Simulation summary

SrPtGe in P213 by r2SCAN+rVV10, harmonic => highest phonon by r2SCAN with dispersion forces 258 cm⁻¹, vibrational entropy at 298 K by r2SCAN with dispersion forces 123.0 J/(mol K), frequency of the most imaginary phonon by r2SCAN with dispersion forces (negative, or 0 if there is none) 0 cm⁻¹, root-mean-square displacement of Pt along one axis at 0 K by r2SCAN with dispersion forces 0.03421 Å, mean force constant of Pt by r2SCAN 170 N/m, root-mean-square displacement of Pt along one axis at 298 K by r2SCAN 0.097 Å